Simulation summary

| Crystal | Symmetry | Method | Ideal solar conversion efficiency of a 0.5 micron thick PV cell without phonon-assisted absorption [%] |
|---|---|---|---|
| NaSbS2 | C2/m | r2SCAN shifted to the HSE06 gap | 28.0 |